With r2SCANh, we obtain for ordered InAs0.25P0.75 (space group I-42m) a formation energy per atom of -0.4 eV atom⁻¹. Calculations on ordered LaIn0.5Ga0.5O3 (space group P2_1/c) with r²SCAN yield a formation energy per atom of -2.9 eV atom⁻¹. Calculations on SrAsS3 (space group P2_1/c) with r2SCAN+rVV10 yield a formation energy per atom of -1.1 eV atom⁻¹. With HSE, we obtain for InBi (space group Fm-3m) a formation energy per atom of 0.1 eV atom⁻¹. With SevenNet-l3i5 (machine-learned potential), we obtain for PdAuCu3 (space group C2/c) a formation energy per atom of -0.1 eV atom⁻¹. With PET-MAD-S 1.6 (machine-learned potential), we obtain for Ca4BiTe2I (space group I4/mmm) a formation energy per atom of -1.7 eV atom⁻¹. With r²SCAN, we obtain for Li3Al(BO3)2 (space group P-1) a formation energy per atom of -2.7 eV atom⁻¹. Calculations on Mg4VPAs6 (space group Cm) with GGA-PBEsol yield a formation energy per atom of -0.2 eV atom⁻¹. Calculations on CeRh3 (space group Pm-3m) with BLYP yield a formation energy per atom of -0.7 eV atom⁻¹. With r2SCAN+rVV10, we obtain for BaLaAuSe2S (space group Cmcm) a formation energy per atom of -1.8 eV atom⁻¹. With BLYP, we obtain for LaNi2Ag3 (space group P6/mmm) a formation energy per atom of -0.1 eV atom⁻¹. Calculations on YMgCuP2 (space group P3m1) with r²SCAN yield a formation energy per atom of -1.1 eV atom⁻¹. With r²SCAN, we obtain for BaAuSn4 (space group Cmcm) a formation energy per atom of -0.3 eV atom⁻¹. Calculations on Na2PbUCl8 (space group P2/m) with r2SCAN+U yield a formation energy per atom of -1.9 eV atom⁻¹. Calculations on BaAgAuGa2 (space group Imm2) with vdW-DF2 yield a formation energy per atom of -0.5 eV atom⁻¹. Calculations on LuSc5N6 (space group P-3m1) with PET-MAD-S 1.6 (machine-learned potential) yield a formation energy per atom of -2.2 eV atom⁻¹. Calculations on RuPdSi2 (space group P4/mmm) with r²SCAN yield a formation energy per atom of -0.4 eV atom⁻¹. With r2SCAN+rVV10, we obtain for K4La3PuTe8 (space group R-3m) a formation energy per atom of -1.7 eV atom⁻¹. Calculations on NbWPd2 (space group Pmmm) with AM05 yield a formation energy per atom of -0.1 eV atom⁻¹. Calculations on TiCo2CuGa2 (space group Amm2) with r²SCAN yield a formation energy per atom of -0.2 eV atom⁻¹. With HSE06+D3, we obtain for lead germanate (space group P3) a formation energy per atom of -1.4 eV atom⁻¹. With r2SCAN+rVV10, we obtain for C20H20AgF6N4Sb (space group I-4) a formation energy per atom of -0.4 eV atom⁻¹. Experimentally, MgWO4 (P2/c) has a formation enthalpy of -1515.9 kJ/mol (monoclinic, 298.15 K). Calculations on huanzalaite (magnesium tungstate) with r2SCAN+rVV10 yield a formation energy per atom of -2.7 eV atom⁻¹. With r²SCAN, we obtain for Ni2PdGa (space group P4/mmm) a formation energy per atom of -0.3 eV atom⁻¹. With r²SCAN, we obtain for Sc8C3O3N (space group R-3m) a formation energy per atom of -2.0 eV atom⁻¹. With r²SCAN, we obtain for Sc2RuGe2 (space group C2/m) a formation energy per atom of -0.8 eV atom⁻¹. Calculations on C2PCl9 (space group R-3m) with r2SCAN+rVV10 yield a formation energy per atom of -0.4 eV atom⁻¹. Calculations on CaZn2O3 (space group Immm) with SevenNet-l3i5 (machine-learned potential) yield a formation energy per atom of -1.8 eV atom⁻¹. With r²SCAN, we obtain for TaNiP (space group P2_1/m) a formation energy per atom of -0.8 eV atom⁻¹. Calculations on Cs2Pt(IO3)6 (space group R-3) with r²SCAN yield a formation energy per atom of -0.6 eV atom⁻¹. Calculations on CuS2O5 (space group C2/c) with r2SCAN+rVV10 yield a formation energy per atom of -1.1 eV atom⁻¹. Calculations on PdPtBe4B4 (space group Pmmm) with r²SCAN yield a formation energy per atom of -0.2 eV atom⁻¹.